crystal  space group  case  functional  remark  result
zircon-type hafnium silicate  -  boron-nitrogen pair (B_Si–N_O)  HSE06  -  metastable (+3/+2) level relative to the valence band maximum 2.16 eV; metastable (+3/+2) level's depth below the conduction band minimum 5.08 eV; metastable (0/-1) level relative to the valence band maximum 2.47 eV; metastable (0/-1) level's depth below the conduction band minimum 4.77 eV
Mg3CdSn2O8  C2/m  Al substituting for Sn, 1 in 4  LDA  doubtful: the moment doesn't fit the electron count, so bands are partly filled on this k-mesh  calculated maximum gap around the Fermi energy 1.581 eV; calculated energy separation between the highest filled and lowest empty states 0.000 eV